Calculated properties

| Crystal | Space group | Case | Method | Remark | Result |
|---|---|---|---|---|---|
| Sr5Si2N6 | C2/c, monoclinic | - | r2SCAN | - | rms displacement of N along the a axis at 298 K 0.096 Å; root-mean-square displacement of nitrogen atoms along b at 298 K 0.093 Å; rms thermal displacement of N atoms parallel to c at 298 K 0.082 Å |
| iridium platinum phosphide IrPtP4 | Pbca, orthorhombic | - | r2SCAN | - | bulk modulus 199 GPa |
| cesium rubidium silver phosphide Cs3RbAg2P2 | Pm, monoclinic | - | r²SCAN+rVV10 | - | d_NN(Ag–P) 2.44 Å; d_NN(Rb–P) 3.57 Å; d_NN(Cs–P) 3.59 Å; d_NN(Cs–Rb) 3.64 Å |
| Mg2AuZn | Cmcm | - | r2SCAN | - | width of the photon-energy range with hyperbolic dispersion 0.00 eV; absorptive part ε_2 of the interband dielectric function averaged from 800 to 2500 nm 51 |
| lanthanum scandium sulfide LaScS2 | R-3m, rhombohedral | - | r2SCAN | - | R(450 nm) 13 %; R(550 nm) 42 %; R(633 nm) 69 %; R(650 nm) 73 % |
| zinc hafnium nitride ZnHf4N3 | P63/mmc, hexagonal | - | r2SCAN | - | ρλ figure of merit along the worst transport axis 22.0 ×10⁻¹⁶ Ω m² |
| BiOI(001)/AgAlTe2(103) | - | - | r²SCAN+rVV10 | - | W_sep 0.15 J m⁻²; minimum interfacial distance 3.03 Å; dipole-induced potential shift at the interface -0.31 eV |
| calcium magnesium iridium germanide Ca2MgIr3Ge4 | P-4m2, tetragonal | - | r2SCAN | - | unscreened free-carrier plasma energy ħω_p 4.24 eV; lowest of the three principal unscreened plasma energies 2.84 eV; lowest plasmon frequency 16.77 eV; plasmonic FOM (−Re ε/Im ε) at 633 nm 0.88; solar absorptivity of the opaque material 36 %; T_vis of a 10 nm film 40 % |
| Ba2Pt4GeAs3 | P-4m2, tetragonal | - | r2SCAN | - | N(E_F) with SOC 0.52 per eV per atom |
| ScTiIr intermetallic | P-62m, hexagonal | - | HSE06 | - | volume per atom 18.1 Å3/atom |
| Li9SrCd3 | C2/m | - | r2SCAN | - | principal EFG component V_zz at the Sr site 2.45 ×10²¹ V/m²; Sr NQCC (absolute value) 18.1 MHz; Sr NQR frequency ν_NQR (highest line) 3.00 MHz |
| BaSO4 | Pnma | - | r2SCAN | - | m*_h,b 6.4 m₀; hole effective mass along the c axis 8.4 m₀; a-axis hole mass m_h,a 21 m₀ |
| barium titanium oxide Ba2Ti2O5 | Imma, orthorhombic | - | HSE06 | - | largest magnitude of the magnetisation integrated over one Ti-centred atomic sphere 0.62 μ_B |
| YAu in contact with InP(001) | - | - | r²SCAN with HSE06 band edges | this method failed its lab check | electron Schottky barrier -0.15 eV; hole Schottky barrier 1.49 eV |
| Ba2GaGeN | P21/m, monoclinic | V_Ba defect, Wyckoff site 2e at 0.19, 0.25, 0.38, growth conditions giving the lowest defect formation energy | r²SCAN+rVV10 with HSE06 band edges | - | formation energy with the Fermi level at midgap 2.72 eV |
| Ba3Au4Al4 intermetallic | I-43m, cubic | - | r2SCAN | - | N(E_F) with SOC 1.00 per eV per atom |